{"compound": "CdZn3Se4", "space_group": "P-43m", "method": "HSE06", "conventional cell volume [Å³]": 196.2, "number of atoms in the cell": 8}
{"compound": "CoNi3Pd4", "space_group": "P4/mmm", "method": "r²SCAN", "cell volume V [Å³]": 103.4, "number of atoms in the cell": 8}
{"compound": "Ag4SnSb (silver tin antimonide)", "space_group": "P4/mmm, no. 123", "method": "PBEsol", "unit cell volume [Å³]": 117.1, "number of formula units Z": 1, "volume per atom [Å³]": 19.52}
{"compound": "intermetallic MgSc2Zr", "space_group": "P4mm, no. 99", "method": "r2SCAN-L", "cell volume V [Å³]": 93.62, "number of formula units Z": 1}
{"compound": "LaTaO4", "space_group": "Cmc21", "method": "HSE06", "unit cell volume (Z = 4) [Å³]": 328.6}
{"compound": "Zn4S3Se", "space_group": "P3m1, no. 156", "method": "PBEsol", "cell volume V [Å³]": 160.4, "number of formula units Z": 1, "volume per atom [Å³]": 20.04}
{"compound": "Mg2NaInSe4 (magnesium sodium indium selenide)", "space_group": "Cm, no. 8", "method": "HSE06", "unit cell volume (Z = 2) [Å³]": 452.1, "volume per atom [Å³]": 28.25}
{"compound": "ordered In0.75Ga0.25P", "space_group": "I-42m, no. 121", "method": "r²SCAN", "unit cell volume (16 atoms) [Å³]": 388.0}
{"compound": "BaCuScS3 (barium copper scandium sulfide)", "space_group": "Cmcm, no. 63", "method": "HSEsol", "volume of the unit cell (24 atoms) [Å³]": 495.6, "volume per atom [Å³]": 20.65}
{"compound": "intermetallic Mg17Hg12", "space_group": "I-43m, no. 217", "method": "r²SCAN", "cell volume V [Å³]": 1232, "number of atoms in the cell": 58}
{"compound": "Pb2SnSe3 (lead tin selenide)", "space_group": "I4/mmm, no. 139", "method": "PET-OMat-S (machine-learned potential)", "unit cell volume (Z = 2) [Å³]": 351.6, "volume per atom [Å³]": 29.30}
{"compound": "Bi2MnGaO6 (bismuth manganese gallium oxide)", "space_group": "Pc, no. 7", "method": "r2SCAN+U+rVV10", "volume of the conventional unit cell (20 atoms) [Å³]": 256.2}